Calculated properties

At the r2SCAN level, warwickite MgGaO4B (at 600 K) shows a lattice thermal conductivity (a) of 3.4 W/(m K), a lattice thermal conductivity (b) of 5.3 W/(m K) and a lattice thermal conductivity (c) of 3.9 W/(m K).